Computed values

Crystal	Symmetry	Case	Functional	Remark	Result	experimental value
Ba(N3)2	P21/m	-	r²SCAN	-	band gap pressure coefficient 11.1 meV/GPa; computed dE_g/d ln V -0.43 eV; computed slope of the minimum direct gap vs. ln(V/V_0) -0.43 eV; incompressibility K 38.7 GPa	bulk modulus 42 GPa
KAg₂FeV₂O₈	P-3, #147	-	r2SCAN+U	-	mean atomic volume 13.5 Å^3/atom	-
Sc₃OsC₄	C2/m, #12	-	HSE06 + spin-orbit coupling	-	thermopower S at 300 K (undoped, direction of third-highest electrical conductivity) 19 μV/K; thermopower S at 600 K (undoped, direction of third-highest electrical conductivity) 33 μV/K; thermopower S at 900 K (undoped, direction of third-highest electrical conductivity) 38 μV/K	-
Mg3Rh2Al7	C2/c	-	r²SCAN	-	per-atom electron population of the occupied Rh(4d) states 8.7; E_F-referenced center of mass of the occupied Rh 4d partial DOS -3.33 eV; per-atom electron population of the occupied Al(3p) states 2.4; E_F-referenced center of mass of the occupied Al 3p partial DOS -3.45 eV	-
MnPd₄CuGa₂	P4/mmm, #123	-	r²SCAN	doubtful: it includes the strain energy of another functional's geometry	E_f -0.53 eV per atom	-
BaAg₇F₁₂	Im-3, #204	-	r²SCAN	-	mean atomic volume 15.4 Å^3/atom	-
BaGeTeO₆	P312, #149	-	r²SCAN	-	crystallographic density D_x 5.45 g/cm^3; energy above the lowest-energy combination of other phases -58 meV per atom; E_coh 4.75 eV per atom	-
ZrSe3 on Cu2WS4	-	-	r2SCAN+rVV10	-	binding energy per unit area 13.31 meV Å⁻²; interlayer distance 3.39 angstrom; interface dipole -0.071 eV	-
PtP₂S₆	C2, #5	oxygen at the sulfur position, Wyckoff site 4c, atomic coordinates 0.24, -0.0, 0.76	HSE	-	(1-/0) thermodynamic transition level above the valence band edge 1.45 eV; (1-/0) thermodynamic transition level below the conduction band edge 0.46 eV	-
TaSnSe₂	P6₃/mmc, #194	neutral boron in an interstitial position, 32-atom host supercell	vdW-DF-cx	doubtful: the cells may differ in a second way, such as a distortion that only some of them made, so their differences needn't come from the stated change	DOS near E_F (about ±0.4 eV) 0.240 states/eV per atom	-
Mg4Co	I4/m	-	HSE	-	DOS near E_F (about ±0.2 eV) 0.224 states/eV per atom	-
Zr₃Rh₂PdZnAl₂	Amm2, #38	-	r²SCAN	-	imaginary part of the dielectric constant due to interband transitions at 3 eV 15; imaginary part of the dielectric constant due to interband transitions at 5 eV 10	-
Rb₂CoI₅	I4mm, #107	-	r2SCAN+U+rVV10	-	mean atomic volume 41.9 Å^3/atom	-
Ba2TaVO6	I4/mmm	-	r2SCAN+U	-	computed lowest direct bandgap 0.80 eV; computed electronic band gap E_g with SOC included 0.75 eV	-
monoclinic ZrO2	P21/c	Ta on Zr's site	HSE	further charges may be stable	(0/1+) thermodynamic transition level above the valence band edge 4.57 eV; (0/1+) thermodynamic transition level below the conduction band edge 0.69 eV	-
wurtzite GaP	-	-	HSE03	-	conduction-band effective mass 0.19 m_0	GaP (F-43m): electron mass 0.35 m_e (298 K)
Ba₂(C₃O₃N₃)(OCN)	P-1, #2	-	r²SCAN	-	√⟨u²⟩ per Cartesian component for Ba at 0 K 0.040 angstrom; √⟨u²⟩ per Cartesian component for C at 0 K 0.057 angstrom; √⟨u²⟩ per Cartesian component for O at 0 K 0.067 angstrom; √⟨u²⟩ per Cartesian component for N at 0 K 0.064 angstrom	-
Sr4O2I3Br	Cm	-	HSE	-	computed bandgap 4.45 eV	-
Mn₂NbGa	Fm-3m, #225	double counting: fixed, bands: r2scan, kelvin: 600	r2SCAN+DMFT at 600 K with a fixed double counting	-	DMFT magnetic-ion character of the band-edge states (lesser of the two edge values, 0 if there is no gap or a broad band defines it) 0.00 %	-
Sr₂MgSbO₆	R-3, #148	-	r²SCAN	-	computed electronic band gap E_g with SOC included 0.00 eV	-
SrPd3Zn2	P6/mmm	-	r²SCAN	-	electronic density of states at the Fermi level N(E_F) 0.27 per eV per atom	-
CaAg₂Se₂	P-3m1, #164	-	HSE	-	computed bandgap 1.52 eV	-
CaRu₂GeAs	I4mm, #107	-	r²SCAN	-	modulus of elasticity in shear 61.5 GPa; Young's modulus of elasticity 156 GPa; lateral contraction ratio ν 0.27; crystallographic density D_x 7.20 g/cm^3; incompressibility K 112 GPa; universal anisotropy 0.38	-
La₂CoGa₆	Fm-3m, #225	-	r²SCAN	-	La 5d partial density of states at the Fermi level per eV per La atom 0.39; La 4f partial density of states at the Fermi level per eV per La atom 0.066; Co 3d partial density of states at the Fermi level per eV per Co atom 0.91; Ga 4s partial density of states at the Fermi level per eV per Ga atom 0.025; Ga 4p partial density of states at the Fermi level per eV per Ga atom 0.16	-